DFT results

With r²SCAN, we obtain for Pt8Ru (I4/mmm) a Curie point temperature of 479 K, a TMF of 658 K and a magnon bandwidth W of 955 meV.
With r²SCAN, we obtain for In4ZnPt (P4/mmm) a per-atom electron population of the occupied In(5p) states of 2.1 and a band center ε_5p − EF of occupied In states of -3.51 eV.